DFT results

Ca1 Ge1 O8 P2 (C2/m, No. 12), (101) facet, terminated by 2 O over 2 O and P, from the bulk band edges by r²SCAN → surface electron affinity 2.85 eV
Hg4 Mg1 Se5 (I4̄m2, No. 119), (100) facet, 4.3 Å film by HSE06 → surface electron affinity 3.91 eV
T-La₂CuO₄ (I4/mmm, No. 139), (101) facet, terminated by O over La, from the bulk band edges by HSE06 → surface electron affinity 1.76 eV
Ba5 Cd2 O2 Sb4 (C2/m, No. 12), (010) facet, terminated by Ba5 Cd2 O2 Sb4 over Ba5 Cd2 O2 Sb4, from the bulk band edges by r²SCAN+rVV10 → surface electron affinity 3.00 eV
samsonite (Ag₄MnSb₂S₆), (001) facet, terminated by S over Sb, from the bulk band edges by HSE06 → surface electron affinity 4.13 eV
H8 Ir1 O8 Sr2 (P2₁/c, No. 14), (100) facet, terminated by H (out of OH) over O, H, O (out of OH) and Sr, from the bulk band edges by r²SCAN → surface electron affinity 3.75 eV
Ge1 Ni4 O8 Ti1 (F4̄3m, No. 216), (111) facet, terminated by a half layer of Ni over 4 O and Ge, from the bulk band edges by HSE06 → surface electron affinity 1.28 eV
F1 O3 Se1 Y1 (P2₁/m, No. 11), (001) facet, terminated by YF over 2 O, from the bulk band edges by r²SCAN → surface electron affinity 1.54 eV
Mg1 O5 Ti1 Zr1 (C2/m, No. 12), (001) facet, 10.2 Å film by rMS-RPBEl → surface electron affinity 3.42 eV
Mg2 N2 Zn1 (C2/m, No. 12), (100) facet, 9.3 Å film by rev-vdW-DF2 → surface electron affinity 3.80 eV
P1 Si1, 2D sheet, two layers, turned 180°, P over a hollow by r²SCAN+D3(BJ) → electron affinity 4.54 eV
NdHO (P4/nmm), (111) surface, ending in Nd over Nd2H4O4, from the bulk band edges by r²SCAN (remark: 4f levels left out) → surface electron affinity 1.72 eV
C₃H₄KN₇O (P2₁, No. 4), (101̄) facet, terminated by K (out of KH) over O, H (out of KH) and HN₂, from the bulk band edges by HSE06 → surface electron affinity 0.56 eV
As4 Ga2 Mg1 Sn1 (I4̄2m, No. 121), (101) facet, terminated by Sn over As, from the bulk band edges by HSE06 → surface electron affinity 4.11 eV
Gd1 O9 Ta3 (C2/m, No. 12), (201) facet, terminated by Gd over 2 O, from the bulk band edges by r²SCAN → surface electron affinity 3.41 eV
Cl6 K2 Ru1 (C2/m, No. 12), (111̄) facet, terminated by KCl₂ over Cl, from the bulk band edges by r²SCAN+rVV10 → surface electron affinity 5.54 eV